DFT results

chalcopyrite cadmium silicon diarsenide (T = 300 K) was studied in r²SCAN, where its cubic anharmonic force as a percentage of the harmonic force at classical thermal displacements equals 18, its % of heat-carrying phonon scattering from 4ph processes equals 14 and its coherence contribution to lattice thermal conductivity in percent equals 2.

Within r2SCAN+rVV10, Ba4In2Te2Se5 (P4/mbm, #127) (T = 300 K) is found to have a cubic anharmonic force as a percentage of the harmonic force at classical thermal displacements of 21, a % of heat-carrying phonon scattering from 4ph processes of 9 and a coherence contribution to lattice thermal conductivity in percent of 12.

ordered InAs0.75P0.25 (Pmm2, #25) (T = 600 K) was studied in r2SCAN+rVV10, where its cubic anharmonic force as a percentage of the harmonic force at classical thermal displacements equals 25, its % of heat-carrying phonon scattering from 4ph processes equals 41 and its coherence contribution to lattice thermal conductivity in percent equals 1.

V3OF5 (C2/m, #12) (T = 300 K) was studied in r2SCAN+U, where its cubic anharmonic force as a percentage of the harmonic force at classical thermal displacements equals 19, its % of heat-carrying phonon scattering from 4ph processes equals 9 and its coherence contribution to lattice thermal conductivity in percent equals 6.